Calculated properties

crystal & space group & theory & magnetisation μ$_{0M}$ [T] & spin polarisation at the Fermi level [%] \\
\hline
Zr$_3$CoCu$_2$ & Cmmm & r²SCAN & 0.041 & -24 \\
ZrTiMn4 & R3m & r²SCAN & 0.50 & 36 \\